With r2SCAN meta-GGA, we obtain for BaNdGaO4 in P212121 a square root of the a-axis mean-square displacement of Ga at 298 K of 0.066 Å, a √⟨u_b²⟩ of Ga at 298 K of 0.073 Å, a 298 K rms displacement ⟨u_c²⟩^(1/2) of gallium atoms of 0.063 Å, a square root of the a-axis mean-square displacement of O at 298 K of 0.092 Å, a √⟨u_b²⟩ of O at 298 K of 0.097 Å and a 298 K rms displacement ⟨u_c²⟩^(1/2) of oxygen atoms of 0.092 Å.